Ba2 Bi1 In1 Se5 (space group Cmc21, orthorhombic), neutral Bi monovacancy (VBi), Bi-rich regime by r2SCAN+rVV10 -> defect formation energy 3.41 eV
La5N4H (space group C2/m) by r²SCAN -> mean atomic volume 18.5 Å3/atom
Ga1 Rh1 Zr4 (space group I422, tetragonal) by r²SCAN -> elastic constant C11 189 GPa, elastic constant C12 105 GPa, elastic constant C13 93.3 GPa, elastic constant C33 173 GPa, elastic constant C44 47.6 GPa, elastic constant C66 19.7 GPa
GdCrOSe2 (space group C2/m) by HSE06 -> calculated band-gap energy 0.31 eV
(100)-oriented As1 In3 S1 Se2 surface (space group Pmn21, orthorhombic), 10.3 Å thin film by r²SCAN -> E_vac − E_VBM 5.61 eV
Ag1 Cr1 (space group P4/mmm, tetragonal) by r²SCAN -> mean atomic volume 16.3 Å3/atom
As3 Au1 Ni4 Y2 (space group P-4m2, tetragonal), neutral Y antisite on the Ni site (YNi) (site 1 of 3), vs. pure elements, 30 atoms/cell by r²SCAN -> defect formation energy 1.15 eV
K2PdF6 (potassium hexafluoropalladate(IV)) (space group P-3m1, trigonal), conduction electrons by r2SCAN+SOC -> maximum power factor divided by relaxation time at 300 K 23 ×10¹⁰ W/(m K² s), maximum power factor divided by relaxation time at 600 K 24 ×10¹⁰ W/(m K² s), maximum power factor divided by relaxation time at 900 K 21 ×10¹⁰ W/(m K² s)
SiBr4 (space group I-42m) by LDA -> frequency of the lowest Γ-point optical mode (negative values denote imaginary frequencies) 40.09 cm⁻¹
largely disordered LuRu gate electrode on a-HfO2 by r2SCAN with HSE06 band edges (remark: a learned potential made the glass; doubtful) -> EF − Ev at the interface 4.421 eV
Al24 La4 Pt9 (space group P-1, triclinic) by r²SCAN -> n(Al 3p) per atom summed over filled states 2.1, barycentre of the filled part of the Al 3p band referenced to the Fermi energy -3.69 eV
Ag1 Al2 Pd1 Ta2 (space group C2/m, monoclinic) by r²SCAN -> mean atomic volume 15.9 Å3/atom
Cu1 Sc1 Se3 Zn1 (space group Cm, monoclinic) by MS2 (remark: doubtful: it includes the strain energy of another functional's geometry) -> enthalpy of formation -0.85 eV per atom
PtAuZn4 (space group C2/m) by r²SCAN -> orbital-resolved DOS at EF for Pt 5d (eV⁻¹ per Pt atom) 0.25, orbital-resolved DOS at EF for Au 5d (eV⁻¹ per Au atom) 0.059, orbital-resolved DOS at EF for Zn 3d (eV⁻¹ per Zn atom) 0.007
Ag1 Ir2 Mg8 (space group C2/m, monoclinic) by r²SCAN -> interband part of Im ε(ω) at a photon energy of 3 eV 11, interband part of Im ε(ω) at a photon energy of 5 eV 3.7
Ga2Te5 (digallium pentatelluride) (space group Cc, monoclinic), conduction electrons by HSE06+SOC -> thermopower S with 1e+18 carriers/cm³ at 300 K -550 μV K⁻¹, thermopower S with 1e+19 carriers/cm³ at 300 K -352 μV K⁻¹, thermopower S with 1e+20 carriers/cm³ at 300 K -159 μV K⁻¹, thermopower S with 1e+21 carriers/cm³ at 300 K -15 μV K⁻¹